Calculated properties

hafnium zirconium niobium nitride Hf₂ZrNbN₃ (R3m, No. 160), (11-20) facet, 7.9 Å thick film | DFT-PBEsol | electronic density of states near the Fermi level (within about 0.2 eV) 0.568 states/eV per atom